First-principles data

crystal, symmetry, case, functional, mean isomer shift against α-iron [mm/s]
Fe3Pd6Pt, P21/m, 57Fe Mössbauer spectrum, r2SCAN, 0.18